Task: estimate the r2SCAN result for SrAg2PdF6 (No. 14).
Answer: C11 93.8 GPa, C12 41.4 GPa, C13 51.6 GPa, C22 55.0 GPa, C23 34.0 GPa and C33 74.2 GPa

Task: estimate the r²SCAN+SOC result for Sr2ThH8 (No. 71).
Answer: VB spin splitting 0.00 meV, valence-band spin-splitting coefficient α 0.00 eV Å, SOC-induced conduction-band spin splitting 0.00 meV and conduction-band spin-splitting coefficient α 0.00 eV Å

Q: What does r²SCAN+rVV10 give for monoclinic Y2Si2O7(110)/rhombohedral RbHoS2(11-20), fit 2?
A: The work of separation per unit area is 0.876 J/m^2, the minimum atom–atom distance between film and substrate is 2.27 Å and the potential step due to the interface dipole is 0.648 eV.

Q: What does r2SCAN give for Ba2RhPd (No. 160) (+2.25% uniaxial strain along [1-100])?
A: The calculated E_g is 0.0 eV.

Task: estimate the r²SCAN and r²SCAN+rVV10 result for Cd4Te3S (No. 25) (remark: signs depend on the cell's orientation).
Answer: r42 4.95 pm/V, r23 4.60 pm/V, r51 -4.46 pm/V, r13 -4.45 pm/V and r33 0.10 pm/V

Q: What does HISS give for CrCo4Ga3 (P4/mmm) (at 16 GPa)?
A: The density of electronic states g(E) within roughly 0.2 eV on either side of the Fermi level is 0.295 states/eV per atom, the spin polarization ratio near the Fermi energy is -15.48 % and the highest spin magnetic moment among all atomic sites is 2.191 μB.

Task: estimate the r2SCAN result for MgScZr2 (No. 25).
Answer: average volume per atom 23 Å³/atom

Task: estimate the r²SCAN+SOC result for hole carriers in Mg3Hf2ZrN6 (No. 12).
Answer: Seebeck coefficient S at T = 900 K and doping concentration 1e+18 cm⁻³ 760 uV/K, Seebeck coefficient S at T = 900 K and doping concentration 1e+19 cm⁻³ 563 uV/K, Seebeck coefficient S at T = 900 K and doping concentration 1e+20 cm⁻³ 366 uV/K and Seebeck coefficient S at T = 900 K and doping concentration 1e+21 cm⁻³ 180 uV/K

Task: estimate the r2SCAN result for C on Si's site next to P on Si's site in 4H-SiC (P63mc).
Answer: association energy for (C(Si)–P(Si))[+] from C(Si)[0] + P(Si)[+] (energy released on pairing) 0.00 eV

Task: estimate the r2SCAN result for the (10-10) surface plane of Li2PtSi3 (No. 194) (remark: on (10−10), C next to Si, H to Li and Si).
Answer: r2SCAN dissociative adsorption energy of CH4 (adjacent fragments) -0.58 eV

Q: What does r²SCAN+rVV10 and r²SCAN give for Sr2ScAlSe5 (No. 36) (remark: signs depend on the cell's orientation)?
A: The e15 is 0.13 C m⁻², the e24 is 0.01 C m⁻², the e31 is 0.05 C m⁻², the e32 is 0.30 C m⁻² and the e33 is 0.02 C m⁻².

Task: estimate the r²SCAN+SOC result for hole carriers in CaSb2O4 (No. 12).
Answer: Seebeck coefficient S at T = 600 K and doping concentration 1e+18 cm⁻³ 663 uV/K, Seebeck coefficient S at T = 600 K and doping concentration 1e+19 cm⁻³ 465 uV/K, Seebeck coefficient S at T = 600 K and doping concentration 1e+20 cm⁻³ 271 uV/K and Seebeck coefficient S at T = 600 K and doping concentration 1e+21 cm⁻³ 114 uV/K

Task: estimate the r2SCAN result for Ca2CuHfSe5 (No. 36).
Answer: nearest-neighbour bond length d(Cu–Se) 2.35 Å, nearest-neighbour bond length d(Hf–Se) 2.68 Å and nearest-neighbour bond length d(Ca–Se) 2.95 Å

Task: estimate the evGW0@r²SCAN result for Pb3ZnSSe3 (Amm2).
Answer: calculated minimum vertical band gap 1.032 eV

Task: estimate the r2SCAN result for RbAgH2 (I-42d).
Answer: average QTAIM charge of Rb 0.78 e, average QTAIM charge of Ag 0.02 e and average QTAIM charge of H -0.40 e

Task: estimate the r²SCAN+rVV10 with HSE06 band edges result for a Mo vacancy (V(Mo)) in MoTe2 (No. 187) (site 2h at 1/3 2/3 0.32, in the growth that favours it most) (remark: further charges may be stable).
Answer: formation energy at the VBM for charge state +2 1.87 eV, formation energy at the VBM for charge state +1 2.28 eV, formation energy at the VBM for charge state 0 2.69 eV, formation energy at the VBM for charge state -1 3.43 eV and formation energy at the VBM for charge state -2 4.40 eV

Task: estimate the HSE06 result for VRuSi (No. 107) (on the lattice of MoRuSi).
Answer: density of electronic states g(E) within roughly 0.2 eV on either side of the Fermi level 0.578 states/eV per atom and average Fermi velocity 3.884 10⁵ m/s

Task: estimate the r2SCAN result for PdCuSn2 (No. 11).
Answer: C_abs/V of a small sphere in water (400–700 nm) 14 μm²/μm³ and C_abs/V of a small sphere in water (700–1350 nm) 2.7 μm²/μm³

Q: What does r2SCAN give for ZnS (P3m1) (remark: signs depend on the cell's orientation)?
A: The e15 is -0.08 C m⁻², the e22 is 0.00 C m⁻², the e31 is -0.09 C m⁻² and the e33 is 0.16 C m⁻².

Q: What does r²SCAN+rVV10 give for the (0001) surface plane of La2RuOs3 (No. 166)?
A: The specific surface energy is 1.5 J/m^2.

Q: What does the RPA on formation and cohesion (on r²SCAN's orbitals) give for Sn3SbTe2 (Immm) (remark: from white Sn)?
A: The RPA formation energy is -0.18 eV atom⁻¹.

Task: estimate the r²SCAN-L result for BeZnS2 (No. 31).
Answer: ΔE_f -1.0 eV atom⁻¹

Q: What does r²SCAN+rVV10 give for Ba2Sb (No. 139)?
A: The nearest-neighbour bond length d(Ba–Sb) is 3.52 Å.

Task: estimate the r2SCAN result for Au2RhIn (P4/mmm).
Answer: shear modulus of elasticity 27 GPa and Young's modulus of elasticity 75.3 GPa

Q: What does rev-vdW-DF2 give for Ni3Al (No. 225)?
A: The average volume per atom is 11 Å³/atom.

Task: estimate the r2SCAN result for Ac3Zn8 (Immm).
Answer: incompressibility 58 GPa

Task: estimate the r²SCAN+U+rVV10 result for Rb2MgMnCl6 (R-3m).
Answer: m_e* in the ab plane 7.2 m0

Q: What does r²SCAN with HSE06 band edges give for a H interstitial (H(i)) in ZnAl2GeN4 (No. 121)?
A: The trap level E_t − E_v (−/+) is 3.14 eV and the trap depth E_c − E_t (−/+) is 1.09 eV.

Q: What does r2SCAN give for SrCa2Mg (No. 123)?
A: The ΔE_f is 0.0 eV atom⁻¹.

Task: estimate the r2SCAN result for KNO2 (Cm).
Answer: a-axis lattice constant 7.427 Å, cell length b 5.808 Å, c 4.028 Å, crystal density 1.929 g/cm³, average nearest-neighbour interatomic distance 1.641 Å and β (conventional cell) 122.5 degrees
Experiment gives it a density of 1.915 g/cm³ (monoclinic).

Q: What does r²SCAN+rVV10 give for NpSe4Cl6 (No. 2)?
A: The Np local moment is 2.82 μB.

Q: What does r2SCAN give for Th2Mn12P7 (No. 174)?
A: The total magnetic moment per atom is 0.0 Bohr magnetons per atom.